First-principles data

Formula	Space group	Method	Remark	Unit cell volume (hexagonal axes) [Å³]	Number of formula units Z
YAuF6	R-3	GGA-PBEsol	doubtful	440.4	3